Simulation summary

formula & symmetry & case & method & remark & calculated VBM–CBM gap [eV] & observed \\
\hline
calcium dicarbide-I & - & ε_[110] = -1.5%, uniaxial & PBE0@PBE & - & 3.27 & - \\
Li$_{2}$CAs$_{2}$ & I4/mmm, #139 & - & DFT-HSE06 & - & 1.15 & - \\
Sc3C2Cl & P-3m1 & - & DFT-HSE06 & - & 1.22 & - \\
LaTe & P63/mmc & - & DFT-PBE & - & 0.00 & LaTe (NaCl type, Fm-3m): band gap 0 eV (a metal, no gap) \\
CsMgAuS2 & Cmme & - & DFT-HSE06 & - & 3.04 & - \\
AgYO$_{2}$ & P6$_{3}$/mmc, #194 & - & DFT (LDA) & - & 2.72 & - \\
LaAlSi & P-6m2 & on the lattice of SrAlSi & DFT-PBE & - & 0.00 & - \\
Ga2SbP & P-4m2 & - & DFT (LDA) & doubtful: the gap is so narrow that the bands may be crossed or inverted & 0.11 & - \\
MgCd2As2 & P-3m1 & - & DFT-HSE06 & - & 0.45 & - \\
B1 barium monoselenide & - & (001) in-plane biaxial strain of -1% & GW (G₀W₀@PBE) & - & 2.97 & unstrained BaSe (NaCl structure, Fm-3m): band gap 3.42 eV (2 K, indirect, X-Gamma) \\
BiInSb$_{6}$Te$_{12}$ & Pm, #6 & - & DFT (LDA) & - & 0.00 & - \\
PtK$_{2}$F$_{4}$ & C2/m, #12 & - & DFT-HSE06 & - & 4.86 & - \\